DFT results

| Formula | Space group | Method | Remark | Net magnetic moment [μB/formula unit] |
|---|---|---|---|---|
| lanthana | R-3c, rhombohedral | r2SCAN | - | 0.00 |
| Ca2CeIr | Cmcm | HSE03 | another spin order may be lower | 1.04 |